Simulation summary

* LaTi2Rh2 (space group I4/mmm), double counting: fixed, bands: pbesol, kelvin: 600: PBEsol+DMFT at 600 K with a fixed double counting smaller of the magnetic-ion shares of the valence and conduction band edge states in DMFT, taken as 0 when no gap exists or a wide band sets it 0.00 %
* Ag3MoSe4 (space group P-43m), double counting: fixed, kelvin: 600: PBEsol+DMFT at 600 K with a fixed double counting smaller of the magnetic-ion shares of the valence and conduction band edge states in DMFT, taken as 0 when no gap exists or a wide band sets it 0.00 %
* SrLa5Ni2N6 (space group P4/mmm): PBEsol+DMFT at 600 K with a fixed double counting smaller of the magnetic-ion shares of the valence and conduction band edge states in DMFT, taken as 0 when no gap exists or a wide band sets it 0.00 %
* Hf2Ti3Fe6Co2Sn3 (space group R-3m), double counting: fixed, bands: r2scan, kelvin: 600: r2SCAN+DMFT at 600 K with a fixed double counting smaller of the magnetic-ion shares of the valence and conduction band edge states in DMFT, taken as 0 when no gap exists or a wide band sets it 0.00 %
* CrNb15O13 (space group P4/mmm): r2SCAN+DMFT at 600 K smaller of the magnetic-ion shares of the valence and conduction band edge states in DMFT, taken as 0 when no gap exists or a wide band sets it 0.00 %
* KBaNbMoO6 (space group I4122), double counting: following, bands: r2scan, kelvin: 600: r2SCAN+DMFT at 600 K smaller of the magnetic-ion shares of the valence and conduction band edge states in DMFT, taken as 0 when no gap exists or a wide band sets it 0.00 %
* Y5RuRh4H30 (space group C2/m), double counting: fixed, bands: pbesol, kelvin: 600: PBEsol+DMFT at 600 K with a fixed double counting smaller of the magnetic-ion shares of the valence and conduction band edge states in DMFT, taken as 0 when no gap exists or a wide band sets it 0.00 %
* Ni2Pd7Te (space group C2/m), double counting: fixed, bands: pbesol, kelvin: 600: PBEsol+DMFT at 600 K with a fixed double counting smaller of the magnetic-ion shares of the valence and conduction band edge states in DMFT, taken as 0 when no gap exists or a wide band sets it 0.00 %
* Ti5Co2CuC5 (space group P4/mmm), double counting: fixed, bands: pbesol, kelvin: 600: PBEsol+DMFT at 600 K with a fixed double counting smaller of the magnetic-ion shares of the valence and conduction band edge states in DMFT, taken as 0 when no gap exists or a wide band sets it 0.00 %
* ilmenite NiTiO3 (space group R-3): r2SCAN+DMFT at 600 K smaller of the magnetic-ion shares of the valence and conduction band edge states in DMFT, taken as 0 when no gap exists or a wide band sets it 6 %
* MgTi2O4 (space group R3m): r2SCAN+DMFT at 600 K smaller of the magnetic-ion shares of the valence and conduction band edge states in DMFT, taken as 0 when no gap exists or a wide band sets it 0.00 %
* cubic BaNbO3: PBEsol+DMFT at 600 K smaller of the magnetic-ion shares of the valence and conduction band edge states in DMFT, taken as 0 when no gap exists or a wide band sets it 0.00 %